Calculated properties

## cesium bismuth bromide perovskite
SCAN results
formation energy: -1.36 eV per atom

## PdCo3La2As4 (P-4m2)
DFT-r2SCAN results
formation energy: -0.83 eV per atom

## Zn2CaSi (R-3m)
r²SCAN+SOC results
formation energy: -0.17 eV per atom

## AlLa3Se2 (Immm)
r²SCAN+rVV10 results
formation energy: -1.59 eV per atom